DFT results

Sc7WMo12O48 in P1 by DFT (r2SCAN) → largest local moment 0.88 μ_B, net magnetization 0.00 T, lowest energy among non-FM spin configurations, referenced to FM -2 meV per magnetic atom
orthorhombic SnHgCu<sub>2</sub>S<sub>4</sub> in No. 31 by r2SCAN+SOC (remark: The undoped crystal's own electrons and holes change the coefficient by 10 μV/K or more up to 10¹⁹ per cm³ at 300 K, up to 10²⁰ at 600 K and up to 10²⁰ at 900 K, and the second set's often at heavier doping and lower temperature too. Those values, of which some even have their sign reversed, hang on the gap, and on giving electrons and holes the same relaxation time. r2SCAN usually makes a gap too narrow. HSE06 gives these bands a gap of 0.74 eV) → ratio of a-axis electrical conductivity to relaxation time at 300 K without doping 0.42 ×10¹⁸ per Ω m s, ratio of a-axis electrical conductivity to relaxation time at 600 K without doping 1.3 ×10¹⁸ per Ω m s, ratio of a-axis electrical conductivity to relaxation time at 900 K without doping 2.7 ×10¹⁸ per Ω m s, undoped conductivity σ along lattice vector b divided by scattering time τ at 300 K 0.59 ×10¹⁸ per Ω m s, undoped conductivity σ along lattice vector b divided by scattering time τ at 600 K 1.7 ×10¹⁸ per Ω m s, undoped conductivity σ along lattice vector b divided by scattering time τ at 900 K 3.2 ×10¹⁸ per Ω m s
orthorhombic NiTa<sub>2</sub>S<sub>5</sub> in No. 63 by r2SCAN+rVV10 → interband imaginary permittivity ε″ at 0.5 eV 5.2, interband imaginary permittivity ε″ at 0.75 eV 4.5, interband imaginary permittivity ε″ at 1 eV 5.9, interband imaginary permittivity ε″ at 1.25 eV 6.3, interband imaginary permittivity ε″ at 1.5 eV 7.5, interband imaginary permittivity ε″ at 2 eV 11
TlAg2UCl8 in P-1 by r2SCAN+U → magnitude of m<sub>s</sub>(U) with SOC 1.04 μ_B, net spin moment μ<sub>S</sub> from a spin-orbit calculation 0.94 μB per formula unit
Na2MnCl4 in Pbam, at 300 K by r2SCAN+U → lattice component of thermal conductivity (κ<sub>l</sub>) 1.1 W/m·K, κ<sub>lat</sub> without phonon-isotope scattering 1.1 W/m·K, lattice thermal conductivity of a polycrystal with 100 nm grains 1.0 W/m·K, lattice component of thermal diffusivity 0.65 mm²/s, volumetric heat capacity at constant volume 1.75 MJ/(m³ K), anharmonic phonon line width in % of frequency (heat-capacity-weighted average) 7.2
monoclinic GaB<sub>4</sub>AsSb<sub>4</sub> in No. 8, (001) in-plane biaxial strain of -3.6%, no out-of-plane cell relaxation by DFT (PBEsol) → DOS near E<sub>F</sub> (about ±0.2 eV) 0.106 states/eV per atom, strain-induced change in total energy 36.07 meV atom⁻¹, half-trace of the in-plane stress tensor (compression negative) -8.890 GPa
tetragonal Al<sub>3</sub>NiAg<sub>2</sub> in No. 123 by optB88-vdW → volume per atom 15.0 Å^3/atom
orthorhombic FeMnGe(100) slab in No. 59, outermost layer half a layer of FeMnGe, subsurface FeMnGe by DFT (r2SCAN) → on-site magnetic moment μ of the outermost Mn atoms 3.85 μ_B, on-site magnetic moment μ of the outermost Fe atoms 2.69 μ_B
monoclinic OsCs<sub>2</sub>S<sub>4</sub> in No. 11 by r2SCAN+rVV10 → magnetic moment per atom 0.00 μB per atom
K6MgO4 in P63mc, at 300 K by DFT (r2SCAN) → percentage ratio of third-order to harmonic forces under classical thermal sampling 22, percentage contribution of four-phonon processes to the scattering of heat-carrying phonons 8, Wigner coherence term as a percentage of total κ<sub>L</sub> 20
hexagonal SnGa<sub>4</sub>Zn in No. 191 by DFT (r2SCAN) → absolute value of the nuclear quadrupole coupling constant of gallium 22.6 MHz, highest nuclear quadrupole resonance frequency of gallium 11.3 MHz, EFG tensor eigenvalue V<sub>zz</sub> for Sn 5.29 ×10²¹ V/m², tin electric field gradient (EFG) asymmetry parameter 0.00
monoclinic Y<sub>2</sub>Te<sub>3</sub> in No. 15 by r2SCAN shifted to the HSE06 gap+SOC → long-wavelength index of refraction 2.92, electronic contribution to the dielectric constant 8.54, index of refraction at 589 nm 3.99, optical birefringence (λ → ∞) 0.048, optical birefringence at 589 nm 0.185, threshold energy for direct absorption of 1 per micrometer 1.77 eV
HgCd3S3Te in R3m by DFT (LDA) (remark: doubtful: it includes the strain energy of another functional's geometry) → formation enthalpy -0.48 eV atom⁻¹
tetragonal TaCrGaO<sub>6</sub> in No. 102 by r2SCAN+U → absolute value of the nuclear quadrupole coupling constant of chromium 30.8 MHz, highest nuclear quadrupole resonance frequency of chromium 15.8 MHz, EFG tensor eigenvalue V<sub>zz</sub> for Ta 15.8 ×10²¹ V/m², tantalum electric field gradient (EFG) asymmetry parameter 0.08, absolute value of the nuclear quadrupole coupling constant of tantalum 1209 MHz, highest nuclear quadrupole resonance frequency of tantalum 259 MHz
hexagonal SnRhSc in No. 194 by DFT (r2SCAN) → color coordinate L* 75, color coordinate a* 1, CIE b* 2, C* (CIELAB color) 2
tetragonal Mo<sub>2</sub>Si<sub>3</sub> in No. 139 by DFT (PBEsol) → volume per atom 13.5 Å^3/atom